{"formula": "Nb5Mo4Co", "sg": "P4/mmm", "xc": "r²SCAN", "absorption of a small sphere in water (400 to 700 nm) [μm²/μm³]": 11, "absorption of a small sphere in water (700 to 1350 nm) [μm²/μm³]": 3.7}
{"formula": "Sc4NiZnGa2", "sg": "R-3m", "xc": "r²SCAN", "absorption of a small sphere in water (400 to 700 nm) [μm²/μm³]": 14, "absorption of a small sphere in water (700 to 1350 nm) [μm²/μm³]": 7.1}
{"formula": "BaPdTlPb", "sg": "Cmc21", "xc": "r²SCAN", "absorption of a small sphere in water (400 to 700 nm) [μm²/μm³]": 17, "absorption of a small sphere in water (700 to 1350 nm) [μm²/μm³]": 7.5}
{"formula": "W4SiB", "sg": "P4/mcc", "xc": "r²SCAN", "absorption of a small sphere in water (400 to 700 nm) [μm²/μm³]": 12, "absorption of a small sphere in water (700 to 1350 nm) [μm²/μm³]": 5.5}
{"formula": "SrMg2Pd3", "sg": "P6/mmm", "xc": "r²SCAN", "absorption of a small sphere in water (400 to 700 nm) [μm²/μm³]": 29, "absorption of a small sphere in water (700 to 1350 nm) [μm²/μm³]": 3.1}
{"formula": "WPd12", "sg": "Im-3", "xc": "r²SCAN", "absorption of a small sphere in water (400 to 700 nm) [μm²/μm³]": 12, "absorption of a small sphere in water (700 to 1350 nm) [μm²/μm³]": 4.6}
{"formula": "Rh6In2C", "sg": "Fm-3m", "xc": "r²SCAN", "absorption of a small sphere in water (400 to 700 nm) [μm²/μm³]": 16, "absorption of a small sphere in water (700 to 1350 nm) [μm²/μm³]": 4.0}
{"formula": "SrPtSb", "sg": "P-6m2", "xc": "r2SCAN+rVV10", "absorption of a small sphere in water (400 to 700 nm) [μm²/μm³]": 27, "absorption of a small sphere in water (700 to 1350 nm) [μm²/μm³]": 5.9}
{"formula": "Ti2NbSi2", "sg": "P4/mbm", "xc": "r²SCAN", "absorption of a small sphere in water (400 to 700 nm) [μm²/μm³]": 13, "absorption of a small sphere in water (700 to 1350 nm) [μm²/μm³]": 5.2}
{"formula": "Y2IrIn8", "sg": "P4/mmm", "xc": "r²SCAN", "absorption of a small sphere in water (400 to 700 nm) [μm²/μm³]": 14, "absorption of a small sphere in water (700 to 1350 nm) [μm²/μm³]": 4.2}
{"formula": "La6PtSe3S2", "sg": "C2/m", "xc": "r2SCAN+rVV10", "absorption of a small sphere in water (400 to 700 nm) [μm²/μm³]": 22, "absorption of a small sphere in water (700 to 1350 nm) [μm²/μm³]": 15}
{"formula": "Sc8GeP3Te4", "sg": "R-3m", "xc": "r²SCAN", "absorption of a small sphere in water (400 to 700 nm) [μm²/μm³]": 13, "absorption of a small sphere in water (700 to 1350 nm) [μm²/μm³]": 6.9}
{"formula": "Ba2AuGa7", "sg": "P-4m2", "xc": "r²SCAN", "absorption of a small sphere in water (400 to 700 nm) [μm²/μm³]": 14, "absorption of a small sphere in water (700 to 1350 nm) [μm²/μm³]": 5.7}
{"formula": "NaDyPd6O8", "sg": "Pm-3", "xc": "r²SCAN", "absorption of a small sphere in water (400 to 700 nm) [μm²/μm³]": 17, "absorption of a small sphere in water (700 to 1350 nm) [μm²/μm³]": 4.9}
{"formula": "VMn2Co", "sg": "P4/mmm", "xc": "r²SCAN", "absorption of a small sphere in water (400 to 700 nm) [μm²/μm³]": 8.4, "absorption of a small sphere in water (700 to 1350 nm) [μm²/μm³]": 5.5}
{"formula": "Ba3In2Sn2", "sg": "C2/m", "xc": "r²SCAN", "absorption of a small sphere in water (400 to 700 nm) [μm²/μm³]": 16, "absorption of a small sphere in water (700 to 1350 nm) [μm²/μm³]": 6.1}